Calculated properties

According to r2SCAN+rVV10 with HSE06 band edges, F incorporated on the Te sublattice (F_Te) in ordered Hg0.125Cd0.875Te in F-43m (site 16e at 0.87 0.87 0.87, in the growth that favours it most) has a formation energy with Fermi level in mid gap of 1.43 eV. According to r2SCAN with spin–orbit coupling, AuSr2As in Fm-3m (remark: The undoped crystal's own electrons and holes change the coefficient by 10 μV/K or more up to 10¹⁸ per cm³ at 600 K and up to 10¹⁹ at 900 K, and the second set's often at heavier doping and lower temperature too. Those values hang on the gap, and on giving electrons and holes the same relaxation time. r2SCAN usually makes a gap too narrow. HSE06 gives these bands a gap of 0.72 eV) has a undoped Seebeck coefficient (600 K) of -112 μV/K and a undoped Seebeck coefficient (900 K) of -69 μV/K. According to HSE06, Li at an interstitial site (Li_i) in β-YF3 (remark: further charges may be stable) has an emission width at 300 K (hole capture at charge 0) of 0.75 eV. At the HSE06 level, CdCN2 in I-42d (+0.75% biaxial strain in the (100) plane) (remark: without LO-TO splitting) shows a top optical phonon of 2097 cm⁻¹. According to GW (G0W0@PBEsol), SnIn2F4 in I4/mmm (on the lattice of In2PbF4) has an onset of strong absorption (10 per μm) of 3.344 eV, a reflectance at 589 nm of 16.90 %, a refractive index at 589 nm of 2.396, an extinction coefficient at 589 nm of 0.000, a refractive index at 193 nm of 1.153 and an extinction coefficient at 193 nm of 1.193. At the r²SCAN level, CrPbO3 in Pm-3m shows a Curie temperature of 243 K, a mean field temperature of 315 K, a Curie Weiss temperature of 315 K and a magnon bandwidth of 123 meV. Experiment gives it a Curie-Weiss temperature of -240 K. At the PBEsol level, Te substituting for Se (next to 1 Mn, 1 Nb and 2 V) in NbVMnSe4 in P1 (1 in 16) shows a lattice constant a of 6.811 Å, a lattice constant b of 6.951 Å, a lattice constant c of 7.087 Å, a mean distance from the doped site to its 4 nearest neighbours of 2.655 Å and a change in volume per atom of 1.542 %. According to HSE06, Ca2MnRhO6 in P21/m has a sizes of the largest moments within atomic spheres (Mn) of 2.70 μB, a sizes of the largest moments within atomic spheres (Rh) of 0.54 μB and a sizes of the largest moments within atomic spheres (O) of 0.11 μB.